DFT results

formula & symmetry & method & unit cell volume (20 atoms) [Å³] \\
\hline
monoclinic ordered Sr₁.₅Ca₀.₅Pt₂Ga & C2 & HISS & 464.7 \\